First-principles data

Formula; Space group; Method; Result
SrBi2InO6; R3; r²SCAN; "Sr 4d contribution to N(EF) in states per eV per Sr atom 0.020; Bi 6s contribution to N(EF) in states per eV per Bi atom 0.17; Bi 6p contribution to N(EF) in states per eV per Bi atom 0.041; In 5s contribution to N(EF) in states per eV per In atom 0.003; In 5p contribution to N(EF) in states per eV per In atom 0.007; O 2p contribution to N(EF) in states per eV per O atom 0.16"
Ti2PS; R3m; r²SCAN; "Ti 3d contribution to N(EF) in states per eV per Ti atom 1.28; P 3p contribution to N(EF) in states per eV per P atom 0.084; S 3p contribution to N(EF) in states per eV per S atom 0.085"
Mn2Co; I4/mmm; r²SCAN; "Mn 3d contribution to N(EF) in states per eV per Mn atom 0.11; Co 3d contribution to N(EF) in states per eV per Co atom 0.075"
Ca2Ag3Ga4Sn; P-4m2; r²SCAN; "Ca 3d contribution to N(EF) in states per eV per Ca atom 0.32; Ag 4d contribution to N(EF) in states per eV per Ag atom 0.071; Ga 4s contribution to N(EF) in states per eV per Ga atom 0.050; Ga 4p contribution to N(EF) in states per eV per Ga atom 0.49; Sn 5s contribution to N(EF) in states per eV per Sn atom 0.024; Sn 5p contribution to N(EF) in states per eV per Sn atom 0.23"
La2C; Cmce; r²SCAN+rVV10; "La 5d contribution to N(EF) in states per eV per La atom 0.67; La 4f contribution to N(EF) in states per eV per La atom 0.056; C 2p contribution to N(EF) in states per eV per C atom 0.089"
dyscrasite (Ag3Sb); Pmm2; r²SCAN; "Ag 4d contribution to N(EF) in states per eV per Ag atom 0.045; Sb 5s contribution to N(EF) in states per eV per Sb atom 0.047; Sb 5p contribution to N(EF) in states per eV per Sb atom 0.48"
Zr6Fe2Au; Immm; r²SCAN; "Zr 4d contribution to N(EF) in states per eV per Zr atom 0.77; Fe 3d contribution to N(EF) in states per eV per Fe atom 0.63; Au 5d contribution to N(EF) in states per eV per Au atom 0.10"
CoInSb; F-43m; r²SCAN; "Co 3d contribution to N(EF) in states per eV per Co atom 1.04; In 5s contribution to N(EF) in states per eV per In atom 0.039; In 5p contribution to N(EF) in states per eV per In atom 0.24; Sb 5s contribution to N(EF) in states per eV per Sb atom 0.046; Sb 5p contribution to N(EF) in states per eV per Sb atom 0.29"